Computed values

GaMg2Zr (I4/mmm, No. 139) by PET-OMAD-S (machine-learned potential) => bulk modulus 59 GPa
PdNi2Mg3 (P4/mmm, No. 123) by DFT-r2SCAN => bulk modulus 99 GPa
FeMn3P4 (Pm, No. 6) by DFT-r2SCAN => bulk modulus 128 GPa
SiO2 (I-42d) by DFT-r2SCAN => bulk modulus 26 GPa; vs experiment: SiO2 (amorphous, silica glass): bulk modulus = 37 GPa
InCs4I5 (P4, No. 75) by r2SCAN+rVV10 => bulk modulus 13 GPa
ScGaO3 (R-3) by DFT-r2SCAN => bulk modulus 209 GPa
Cu4LaCa (P6/mmm, No. 191) by DFT-r2SCAN => bulk modulus 62 GPa
In4TiSc3 (I4/mmm, No. 139) by SevenNet-l3i5 (machine-learned potential) => bulk modulus 75 GPa
Ir3VMg2 (Cmmm, No. 65) by DFT-r2SCAN => bulk modulus 189 GPa
ordered Sr0.5Ca0.5O2 (C2, No. 5) by DFT-r2SCAN => bulk modulus 86 GPa
Ti6CuTe2 (P-62m) by DFT-PBEsol => bulk modulus 128 GPa
Ba3PbO4 (Cmmm) by DFT-PBEsol => bulk modulus 83 GPa
RbCa2As5 (Cmc21) by r2SCAN+rVV10 => bulk modulus 41 GPa
CdZnBe2S4 (Pm, No. 6) by optPBE-vdW => bulk modulus 72 GPa
BaGaPO (P3m1) by DFT-r2SCAN => bulk modulus 66 GPa
ZrTiC (Imma) by DFT-PBEsol => bulk modulus 140 GPa
Hf4MoGa (P4/mcc) by MACE-MPA-0 (machine-learned potential) => bulk modulus 137 GPa
Al8Si (I4/mmm, No. 139) by DFT-r2SCAN => bulk modulus 93 GPa
MgGeP (P-3m1, No. 164) by DFT-r2SCAN => bulk modulus 60 GPa
V2Te3 (C2/m) by r2SCAN+rVV10 => bulk modulus 30 GPa
ReNa3O5 (P3_121, No. 152) by DFT-r2SCAN => bulk modulus 50 GPa
delta-Ti3Hg (Pm-3m) by DFT-r2SCAN => bulk modulus 115 GPa
NbS2 (Cmcm, No. 63) by r2SCAN+rVV10 => bulk modulus 51 GPa; vs experiment: NbS2 (phase not stated): bulk modulus = 57 GPa
WFeO3F2 (Cmcm, No. 63) by r2SCAN+U => bulk modulus 102 GPa